DFT (r2SCAN) predicts that tantalum mononitride (TaN) in I4_1md has a rms displacement at 298 K (Ta, c) of 0.037 Å, a rms displacement at 298 K (Ta, perpendicular to c) of 0.037 Å, a rms displacement at 298 K (N, c) of 0.055 Å and a rms displacement at 298 K (N, perpendicular to c) of 0.054 Å.